tetragonal Au2InAl2Sn [P4/nmm, No. 129]
functional: r2SCAN
energy of formation: -0.3 eV per atom